Calculated properties

With DFT-HSE06, we obtain for Rb2SrSnTe4 (I-42m) a cell volume of 643.0 Å³, a number of atoms in the cell of 16 and a volume per atom of 40.19 Å³. With DFT (LDA), we obtain for Ag₃Au (P3̄m1, #164) a cell volume of 64.60 Å³ and a number of formula units Z of 1. With DFT-PBEsol, we obtain for HfWMn₄ (F4̄3m, #216) a cell volume of 305.1 Å³ and a number of formula units Z of 4. With DFT-r2SCAN, we obtain for SnGe₄Se₄Te (R3m, #160) a cell volume (hexagonal axes) of 764.4 Å³, a number of atoms in the cell of 30 and a volume per atom of 25.48 Å³. With DFT-r2SCAN, we obtain for Sm₃CBi (Pm3̄m, #221) a cell volume of 127.7 Å³ and a number of atoms in the cell of 5. Calculations on hcp Rh with SCAN+rVV10 yield a cell volume of 27.07 Å³, a number of atoms in the cell of 2 and a volume per atom of 13.53 Å³. Calculations on ZnS2 (Pa-3) with DFT-r2SCAN yield a cell volume of 210.5 Å³ and a number of formula units Z of 4. Calculations on Nb₄C₃Si MAX phase with DFT-r2SCAN yield a cell volume of 201.0 Å³, a number of formula units Z of 2 and a volume per atom of 12.56 Å³.